DFT results

[r2SCAN] BaCaAs2O7 (P-1): static dielectric constant κ = 10
[r2SCAN] Th2SbN2 (I4/mmm): occupation n_6d per Th atom = 1.9, centroid of the occupied Th 6d PDOS (E_F = 0) = -3.14 eV, occupation n_5f per Th atom = 0.6, centroid of the occupied Th 5f PDOS (E_F = 0) = -1.95 eV, occupation n_5s per Sb atom = 1.7, centroid of the occupied Sb 5s PDOS (E_F = 0) = -8.49 eV